{"compound": "C₁₄H₂₂N₈O₁₂", "space_group": "P1̄, triclinic", "method": "r2SCAN+rVV10", "average Bader volume per C atom [Å^3]": 9.1, "average Bader volume per H atom [Å^3]": 4.6, "average Bader volume per O atom [Å^3]": 16.4, "average Bader volume per N atom [Å^3]": 8.7}
{"compound": "RbLiPb2I6", "space_group": "R3", "method": "r2SCAN+rVV10", "formation energy relative to the convex hull [meV per atom]": 60, "cohesion energy [eV/atom]": 2.75, "D_calc [g/cm³]": 4.99, "ΔE_f with SOC [eV/atom]": -0.952}
{"compound": "BaMgMo₂O₈", "space_group": "P3̄m1, trigonal", "method": "DFT-r2SCAN", "formation enthalpy [eV/atom]": -2.61}
{"compound": "Hf2TiNi3PdAs4", "space_group": "Pm", "method": "DFT-r2SCAN", "Ti-site V_zz [×10²¹ V/m²]": -2.35, "asymmetry parameter η of the Ti EFG tensor": 0.64, "magnitude of e²qQ/h at the Ti site [MHz]": 14.0, "max. NQR freq. (Ti) [MHz]": 2.88}
{"compound": "La₃AuGa₃Ge₂", "space_group": "P6̄2m, hexagonal", "method": "DFT-r2SCAN", "V/N [Å³ per atom]": 23.3}
{"compound": "LaAlY2Ag4", "space_group": "P4/nmm", "system": "2 + 2 superlattice", "method": "PET-OMat-S (machine-learned potential)", "V/N [Å³ per atom]": 23.2}
{"compound": "CsLaGe₂O₆", "space_group": "C2/c, monoclinic", "method": "r2SCAN shifted to the HSE06 gap", "n(589 nm) at 24° from c": 1.76, "n(589 nm) at 34° from the a axis": 1.81, "refractive index along the b axis at 589 nm": 1.81}
{"compound": "Y₂VMoSi₂C", "space_group": "Cm, monoclinic", "method": "DFT-r2SCAN", "second-order elastic constant C46 [GPa]": 6.8}
{"compound": "Mg₂Cd₃Se₃Te₂(112̄0) surface", "space_group": "R3m, rhombohedral", "system": "d_slab = 4.4 Å", "method": "DFT-HSE06", "calculated lowest direct bandgap [eV]": 3.106}
{"compound": "BaSr", "space_group": "Cmmm, orthorhombic", "method": "DFT-PBEsol", "ρ(300 K) [μΩ cm]": 30.3}
{"compound": "RbIn₂TiI₆", "space_group": "P1, triclinic", "method": "DFT-HSE06", "max. abs. magnetic moment per Ti atom (within atomic spheres) [μB]": 0.94}
{"compound": "CrMn₂FeN", "space_group": "P4/mmm, tetragonal", "method": "DFT-r2SCAN", "imaginary part of the interband dielectric function at 3 eV": 13, "imaginary part of the interband dielectric function at 5 eV": 7.4}
{"compound": "PdH", "space_group": "Fm-3m", "method": "rev-vdW-DF2", "polycrystalline shear modulus G [GPa]": 38.8, "E_iso [GPa]": 109, "aggregate Poisson's ratio": 0.402, "elastic stiffness coefficient c11 [GPa]": 211, "elastic stiffness coefficient c12 [GPa]": 171, "elastic stiffness coefficient c13 [GPa]": 171}
{"compound": "TiFeAl", "space_group": "I4mm, tetragonal", "method": "DFT-r2SCAN", "formation enthalpy [eV/atom]": -0.28}
{"compound": "calcium ferrite-type strontium indium oxide", "system": "neutral V_In, 4c site (0.07, 0.25, 0.39), under In-rich conditions", "method": "DFT-r2SCAN", "formation energy of the unrelaxed defect [eV]": 10.00}
{"compound": "Rb₂TlUTe₄", "space_group": "P2/m, monoclinic", "method": "r2SCAN+rVV10", "density of states at the Fermi level with spin-orbit coupling [per eV per atom]": 0.48}
{"compound": "Ca₃Pd₃Ge", "space_group": "Cmcm, orthorhombic", "system": "vacancy-mediated Ca self-diffusion, path: the easiest", "method": "r2SCAN on a learned potential's paths", "activation energy for migration [eV]": 0.56}
{"compound": "Hf₆PtIn₂", "space_group": "P6̄2m, hexagonal", "method": "DFT-r2SCAN", "imaginary part of the interband dielectric function at 0.5 eV": 38, "imaginary part of the interband dielectric function at 0.75 eV": 32, "imaginary part of the interband dielectric function at 1 eV": 22, "imaginary part of the interband dielectric function at 1.25 eV": 19, "imaginary part of the interband dielectric function at 1.5 eV": 19, "imaginary part of the interband dielectric function at 2 eV": 19}
{"compound": "CaMgP₂O₇ (calcium magnesium diphosphate)", "space_group": "P1̄, triclinic", "system": "Mg_Ca, growth conditions most conducive to defect formation", "method": "r2SCAN with HSE06 band edges", "defect formation energy at mid-gap [eV]": 0.56}
{"compound": "Cs₂NaAu₂", "space_group": "C2/c, monoclinic", "method": "DFT-r2SCAN", "electronic DOS at the Fermi energy [per eV per atom]": 0.35}
{"compound": "LiCrGe₂O₆", "space_group": "C2/c, monoclinic", "method": "LDA+U", "net spin moment [Bohr magnetons per atom]": 0.30}
{"compound": "Ti2Si3", "space_group": "Fmmm", "method": "DFT-r2SCAN", "imaginary part of the interband dielectric function at 3 eV": 16, "imaginary part of the interband dielectric function at 5 eV": 17}
{"compound": "Mg8PdZn2", "space_group": "C2/m", "method": "DFT-r2SCAN", "electronic DOS at the Fermi energy [per eV per atom]": 0.27}
{"compound": "P4/mmm TiAl(110) on F-43m GaAs(110), fit 2", "method": "r2SCAN+rVV10", "remark": "this method failed a lab check: work of separation", "interfacial work of separation [J/m^2]": 1.78}